First-principles data

Compound  Space group  Functional  Result
BaSr2Zr2O7  I4/mmm  r²SCAN  formation enthalpy -3.48 eV atom⁻¹
CsHgF  P4/nmm  r²SCAN+rVV10  density 6.97 g/cm^3; cohesive energy (E_coh) 2.66 eV atom⁻¹
CsGeI2Br  Pm  r²SCAN+rVV10  density 4.54 g/cm^3; formation energy with respect to competing phases 5 meV/atom; cohesive energy (E_coh) 2.88 eV atom⁻¹
BeMnAlO4  P2_1/c  r²SCAN+U  formation energy with respect to competing phases 6 meV/atom